DFT results

1. trigonal Ni2ScCaP2 in P-3m1: DFT (r2SCAN) energy above hull 7 meV/atom, cohesive energy 4.85 eV/atom, states at Fermi level 0.27 per eV per atom, unenhanced Sommerfeld coefficient 3.90 mJ/(mol K²), density 4.52 g/cm³
2. LiIn2PaTe4 in P2/m: r2SCAN+rVV10 energy above hull 94 meV/atom, cohesive energy 3.66 eV/atom, states at Fermi level 0.15 per eV per atom, unenhanced Sommerfeld coefficient 2.80 mJ/(mol K²), density 6.38 g/cm³, formation energy with spin-orbit coupling -0.691 eV/atom
3. NaLa2S3 in Immm: r2SCAN+rVV10 energy above hull 22 meV/atom, cohesive energy 5.37 eV/atom, states at Fermi level 0.35 per eV per atom, unenhanced Sommerfeld coefficient 4.98 mJ/(mol K²), density 4.41 g/cm³
4. orthorhombic Ir3TaTi2 in Pmma: DFT (r2SCAN) energy above hull 56 meV/atom, cohesive energy 7.26 eV/atom, states at Fermi level 0.84 per eV per atom, unenhanced Sommerfeld coefficient 11.82 mJ/(mol K²), density 15.46 g/cm³, formation energy with spin-orbit coupling -0.811 eV/atom
5. rhombohedral Li3Si9B36C in R3m: DFT (r2SCAN) energy above hull 24 meV/atom, cohesive energy 5.78 eV/atom, states at Fermi level 0.27 per eV per atom, unenhanced Sommerfeld coefficient 31.4 mJ/(mol K²), density 2.33 g/cm³
6. tetragonal Sn4AlPd15 in P4/mmm: DFT (r2SCAN) energy above hull 15 meV/atom, cohesive energy 4.42 eV/atom, states at Fermi level 0.49 per eV per atom, unenhanced Sommerfeld coefficient 23.2 mJ/(mol K²), density 11.08 g/cm³, formation energy with spin-orbit coupling -0.511 eV/atom
7. Cu3MgNi4O12 in Im-3: r2SCAN+U energy above hull 128 meV/atom, states at Fermi level 0.18 per eV per atom, unenhanced Sommerfeld coefficient 8.4 mJ/(mol K²), density 5.91 g/cm³
8. monoclinic SnNbTa3 in C2/c: DFT (r2SCAN) energy above hull 113 meV/atom, cohesive energy 6.73 eV/atom, states at Fermi level 0.76 per eV per atom, unenhanced Sommerfeld coefficient 8.90 mJ/(mol K²), density 13.42 g/cm³, formation energy with spin-orbit coupling -0.019 eV/atom
9. orthorhombic Cu4Y3Ge2Si2 in Immm: DFT (r2SCAN) energy above hull 14 meV/atom, cohesive energy 4.79 eV/atom, states at Fermi level 0.18 per eV per atom, unenhanced Sommerfeld coefficient 4.7 mJ/(mol K²), density 6.39 g/cm³
10. trigonal Ca2Ba7 in P-31m: DFT (r2SCAN) energy above hull 5 meV/atom, cohesive energy 2.04 eV/atom, states at Fermi level 0.78 per eV per atom, unenhanced Sommerfeld coefficient 16.65 mJ/(mol K²), density 3.07 g/cm³
11. tetragonal Al3NbHf4 in P4/mmm: DFT (r2SCAN) energy above hull 88 meV/atom, cohesive energy 5.64 eV/atom, states at Fermi level 0.27 per eV per atom, unenhanced Sommerfeld coefficient 5.12 mJ/(mol K²), density 9.72 g/cm³, formation energy with spin-orbit coupling -0.314 eV/atom
12. tetragonal Ir6CoTi in P4/mmm: DFT (r2SCAN) energy above hull 53 meV/atom, cohesive energy 6.87 eV/atom, states at Fermi level 0.76 per eV per atom, unenhanced Sommerfeld coefficient 14.40 mJ/(mol K²), density 18.75 g/cm³, formation energy with spin-orbit coupling -0.353 eV/atom